DFT results

Q: What does r2SCAN+U+rVV10 give for WHBr2 [Cmcm]?
A: The net moment is 0.00 μB/formula unit.

Q: What does DFT (LDA) give for Na5NiSC2 [P4/mmm, #123] (remark: another spin order may be lower)?
A: The net magnetic moment is 1.00 μB per formula unit.

Task: estimate the DFT (LDA) result for cubic Laves phase HfCo2.
Answer: magnetic moment 0.00 μB per formula unit

Q: What does r2SCAN+rVV10 give for Cs2Ti2O5 [C2/m, #12]?
A: The net magnetic moment is 0.00 μB per formula unit.

Q: What does DFT-r2SCAN give for Li5GaGe2O8 [Cc]?
A: The M_tot per f.u. is 0.00 μB.

Q: What does DFT-PBE give for SrCu2Si2 [I4/mmm, #139]?
A: The total spin moment per formula unit is 0.00 μB.

Task: estimate the DFT-r2SCAN result for Ca2Ru2Al2B [P4/mmm, #123].
Answer: magnetic moment 0.00 μB/formula unit

Task: estimate the DFT-PBE result for Li2Pt [P6/mmm, #191].
Answer: total magnetic moment 0.00 μB/formula unit

Q: What does DFT-PBEsol give for Rb2VBr5 [I4mm, #107] (remark: another spin order may be lower)?
A: The total spin moment per formula unit is 2.0 μB.

Task: estimate the r2SCAN+U result for Li2NiW2O8 [P-1, #2].
Answer: total spin moment 0.00 μB/formula unit

Q: What does DFT-r2SCAN give for Mn3Fe [P1] (remark: the magnetic order is undecided)?
A: The total spin moment is 0.7 μB/formula unit.

Task: estimate the r2SCAN+rVV10 result for MoRhP [Pnma, #62].
Answer: net magnetic moment 0.00 μB/formula unit

Q: What does r2SCAN+rVV10 give for Ta2S [P4/nmm]?
A: The net moment per formula unit is 0.00 μB.

Q: What does r2SCAN+rVV10 give for Cs2NbClF6 [Fmm2, #42]?
A: The total spin moment is 0.00 μB/formula unit.

Task: estimate the r2SCAN+rVV10 result for CsBa2Br4Cl [I4/mcm, #140].
Answer: magnetic moment 0.00 μB per formula unit

Q: What does revTPSS give for Sc6Se3S4 [R3, #146]?
A: The magnetic moment per formula unit is 0.00 μB.